BaZn3Sb3 in R-3 / r2SCAN+rVV10 / distance to the convex hull: 108 meV atom⁻¹ / atomization energy per atom: 2.62 eV/atom / density of states at the Fermi level: 0.33 per eV per atom / band value of the electronic specific heat coefficient: 5.39 mJ/(mol K²) / D_calc: 5.68 g cm⁻³ / DFT+SOC formation energy: -0.389 eV/atom
trigonal Cu₄In₂Ti₃ in P3̄m1 / r2SCAN / distance to the convex hull: 31 meV atom⁻¹ / atomization energy per atom: 3.99 eV/atom / density of states at the Fermi level: 0.37 per eV per atom / band value of the electronic specific heat coefficient: 7.83 mJ/(mol K²) / D_calc: 7.59 g cm⁻³
orthorhombic SeZr in Pnma / r2SCAN / distance to the convex hull: 82 meV atom⁻¹ / atomization energy per atom: 5.58 eV/atom / density of states at the Fermi level: 0.31 per eV per atom / band value of the electronic specific heat coefficient: 1.46 mJ/(mol K²) / D_calc: 6.88 g cm⁻³
tetragonal Al₄FeGe₂La₂ in I4/mmm / r2SCAN / distance to the convex hull: 65 meV atom⁻¹ / atomization energy per atom: 4.40 eV/atom / density of states at the Fermi level: 0.28 per eV per atom / band value of the electronic specific heat coefficient: 6.03 mJ/(mol K²) / D_calc: 5.29 g cm⁻³
tetragonal AuCuGe₂La in I4̄m2 / r2SCAN / distance to the convex hull: 3 meV atom⁻¹ / atomization energy per atom: 4.42 eV/atom / density of states at the Fermi level: 0.26 per eV per atom / band value of the electronic specific heat coefficient: 3.05 mJ/(mol K²) / D_calc: 9.26 g cm⁻³ / DFT+SOC formation energy: -0.630 eV/atom
tetragonal Ni₉Zn₂Zr in P4/mmm / r2SCAN / distance to the convex hull: 35 meV atom⁻¹ / atomization energy per atom: 4.42 eV/atom / density of states at the Fermi level: 0.60 per eV per atom / band value of the electronic specific heat coefficient: 17.0 mJ/(mol K²) / D_calc: 8.93 g cm⁻³
triclinic Mn₁₇YZr in P1 / r2SCAN / distance to the convex hull: 54 meV atom⁻¹ / atomization energy per atom: 3.40 eV/atom / density of states at the Fermi level: 0.55 per eV per atom / band value of the electronic specific heat coefficient: 24.9 mJ/(mol K²) / D_calc: 6.14 g cm⁻³
cubic CrGaRu₂ in Fm3̄m / r2SCAN / distance to the convex hull: 0.0 meV atom⁻¹ / atomization energy per atom: 4.94 eV/atom / density of states at the Fermi level: 1.47 per eV per atom / band value of the electronic specific heat coefficient: 13.88 mJ/(mol K²) / D_calc: 10.16 g cm⁻³